Computed values

Q: What does r2SCAN+D3(BJ) give for WMo3Te8 (Pm)?
A: The unit cell volume is 309.6 Å³, the number of formula units Z is 1 and the volume per atom is 25.80 Å³.

Q: What does SevenNet-l3i5 (machine-learned potential) give for Fe5Co3Ni2 (#65)?
A: The unit cell volume is 225.3 Å³ and the number of formula units Z is 2.

Task: estimate the DFT-PBE result for SiIn (#186).
Answer: unit cell volume (4 atoms) 110.1 Å³

Q: What does DFT (LDA) give for AlInGa2As3Sb (#38)?
A: The unit cell volume is 404.6 Å³ and the number of formula units Z is 2.

Q: What does DFT (r2SCAN) give for LiNaAl2Se4 (#25)?
A: The unit cell volume is 197.4 Å³ and the number of formula units Z is 1.

Q: What does SCAN+rVV10 give for Cs3KRb2Au3Cl3 (#8)?
A: The unit cell volume is 947.7 Å³ and the number of atoms in the cell is 24.

Task: estimate the DFT (r2SCAN) result for Ti2TcOs (#225).
Answer: unit cell volume (Z = 4) 234.7 Å³

Q: What does DFT (r2SCAN) give for SrCaS2 (#123)?
A: The unit cell volume is 101.9 Å³, the number of atoms in the cell is 4 and the volume per atom is 25.47 Å³.

Task: estimate the MACE-MPA-0 (machine-learned potential) result for spinel ZnSc2O4.
Answer: unit cell volume (56 atoms) 685.9 Å³

Task: estimate the hybrid DFT (HSE06) result for HfAl2Si (#63).
Answer: unit cell volume 263.5 Å³ and number of formula units Z 4

Task: estimate the PET-MAD-S 1.6 (machine-learned potential) result for GaAlNAs (P3m1).
Answer: unit cell volume 66.00 Å³ and number of atoms in the cell 4

Task: estimate the DFT-PBEsol result for SrCaCdAsP (#36).
Answer: unit cell volume (Z = 4) 497.0 Å³ and volume per atom 24.85 Å³

Task: estimate the r2SCAN+rVV10 result for PbSn2BrF5 (#99).
Answer: unit cell volume 155.7 Å³ and number of atoms in the cell 9

Q: What does DFT (r2SCAN) give for Y3Ag5Zn6 (Immm)?
A: The unit cell volume is 528.9 Å³ and the number of formula units Z is 2.

Q: What does DFT-PBE give for gamma′-NbCo3?
A: The unit cell volume (Z = 1) is 47.81 Å³.

Task: estimate the PET-OMat-S (machine-learned potential) result for MgLaAu2Zn2 (#164).
Answer: unit cell volume (6 atoms) 125.1 Å³

Q: What does hybrid DFT (HSE06) give for gamma-tellurium dioxide?
A: The unit cell volume (12 atoms) is 197.5 Å³.

Q: What does DFT (r2SCAN) give for La2RuAg (Fm-3m)?
A: The unit cell volume is 394.4 Å³ and the number of formula units Z is 4.

Q: What does DFT (r2SCAN) give for Pb(CO3)2 (#148)?
A: The unit cell volume (hexagonal axes, 27 atoms) is 339.4 Å³.

Task: estimate the MACE-MPA-0 (machine-learned potential) result for ZrGeN2 (#123).
Answer: unit cell volume (4 atoms) 49.06 Å³

Q: What does r2SCAN+rVV10 give for Ba3SnAs3 (#62)?
A: The unit cell volume (28 atoms) is 939.7 Å³ and the volume per atom is 33.56 Å³.

Task: estimate the DFT-PBEsol result for TiIrZn2 (#216).
Answer: unit cell volume 224.9 Å³ and number of formula units Z 4

Task: estimate the r2SCAN+D3(BJ)-ATM result for Ba2NbSnO6 (#225).
Answer: unit cell volume 593.0 Å³ and number of formula units Z 4

Task: estimate the r2SCAN+rVV10 result for CsMn(CN)3 (#139).
Answer: unit cell volume 531.2 Å³ and number of formula units Z 4